First-principles data

compound & space group & theory & remark & result \\
\hline
cesium orthotitanate & I$\bar{4}$ & r²SCAN & - & unit-cell volume (18 atoms) 467.6 Å³ \\
WMo$_3$ & Fm$\bar{3}$m & r²SCAN & - & conventional cell volume 252.1 Å³; number of formula units Z 4; volume per atom 15.76 Å³ \\
MgCdGe$_2$As$_4$ & I$\bar{4}$ & PBE & - & conventional cell volume 414.5 Å³; number of formula units Z 2 \\
Sc$_2$MnCo$_3$ & P$\bar{3}$m1 & SevenNet-l3i5 (machine-learned potential) & - & unit cell volume 82.62 Å³; number of formula units Z 1; volume per atom 13.77 Å³ \\
UN$_2$O$_4$Br$_4$ & P$\bar{1}$ & PET-OMat-S+D3(BJ) (machine-learned potential) & - & volume of the unit cell (Z = 1) 251.8 Å³; volume per atom 22.89 Å³ \\
CaMg$_3$P$_2$N$_6$ & P1 & r²SCAN & - & unit cell volume 138.1 Å³; number of formula units Z 1 \\
SrCaBiI & R3m & PBEsol & - & cell volume V (hexagonal axes) 443.3 Å³; number of formula units Z 3; volume per atom 36.94 Å³ \\
ZrMg2Ga & I4/mmm & HISS+SOC & - & conventional cell volume (8 atoms) 164.4 Å³ \\
Cd$_3$BeS$_4$ & R$\bar{3}$m & PBEsol & - & cell volume (hexagonal axes, 24 atoms) 427.1 Å³; volume per atom 17.80 Å³ \\
In$_2$SeS & R3m & MACE-MPA-0+D3(BJ) (machine-learned potential) & - & unit cell volume (hexagonal axes, 12 atoms) 344.3 Å³; volume per atom 28.69 Å³ \\
VAl$_{12}$ & Im$\bar{3}$ & PBEsol & - & volume of the conventional unit cell (Z = 2) 424.9 Å³ \\
rock-salt tin monotelluride & Fm$\bar{3}$m & r²SCAN & - & unit cell volume (8 atoms) 257.4 Å³; volume per atom 32.18 Å³ \\
LiHf6Zr10O29N & P1 & r²SCAN & - & unit-cell volume (Z = 1) 563.5 Å³ \\
In$_4$NAs$_3$ & Pmm2 & r²SCAN & - & cell volume 197.3 Å³; number of atoms in the cell 8 \\
LiTa$_2$S$_4$ & P$\bar{3}$m1 & r2SCAN+rVV10 & - & volume of the conventional unit cell (7 atoms) 120.1 Å³ \\
C$_6$H$_{10}$F$_6$N$_2$Si & P2/c & r2SCAN+D3(BJ) & - & unit cell volume 454.7 Å³; number of atoms in the cell 50 \\
GaAl$_3$In$_2$N$_6$ & P3m1 & PBE & - & volume of the unit cell (Z = 1) 150.6 Å³; volume per atom 12.55 Å³ \\
Tl$_3$CrSe$_3$ & P2$_1$/m & r2SCAN+rVV10 & - & unit cell volume 371.4 Å³; number of formula units Z 2 \\
MgIn$_8$Ga$_6$ & R$\bar{3}$ & r²SCAN & - & volume of the conventional unit cell (hexagonal axes, 45 atoms) 1084 Å³ \\
L12 trinickel aluminide & - & PBEsol & - & unit cell volume 43.61 Å³; number of atoms in the cell 4 \\
TiPtCu & I4mm & r²SCAN & - & unit-cell volume 86.22 Å³; number of atoms in the cell 6 \\
W$_2$Mo & Cmmm & HSE06 & - & unit-cell volume (Z = 4) 188.2 Å³ \\
C$_2$H$_{10}$BN & P2$_1$/c & rVV10 & - & cell volume (56 atoms) 450.6 Å³ \\
SiGe$_3$O$_8$ & C2 & MACE-MPA-0 (machine-learned potential) & - & unit cell volume 382.3 Å³; number of atoms in the cell 24 \\
CsYbI3 & Pnma & PBEsol & - & unit cell volume (20 atoms) 867.3 Å³ \\
NbAlF5 & Immm & r²SCAN & doubtful: a missing or small moment may come from starting with too little spin, or none & conventional cell volume (14 atoms) 181.7 Å³; volume per atom 12.98 Å³ \\
Ir$_2$MoWO$_{10}$ & Cm & PET-MAD-S 1.6 (machine-learned potential) & - & unit-cell volume 363.2 Å³; number of atoms in the cell 28; volume per atom 12.97 Å³ \\
C$_{10}$H$_{18}$O$_4$ & P2$_1$/c & r2SCAN+rVV10 & - & unit cell volume (64 atoms) 499.2 Å³ \\
GaAl6Sb3As4 & C2/m & SCAN+rVV10 & - & unit cell volume 571.0 Å³; number of formula units Z 2 \\
TiCu$_2$ & P6/mmm & PET-OMAD-S (machine-learned potential) & - & conventional cell volume (Z = 1) 38.17 Å³ \\
CuCdSb & F$\bar{4}$3m & LDA & - & cell volume V (12 atoms) 237.2 Å³ \\
SrCaSe$_4$ & P2/c & SevenNet-0 (machine-learned potential) & - & unit-cell volume (12 atoms) 348.6 Å³; volume per atom 29.05 Å³ \\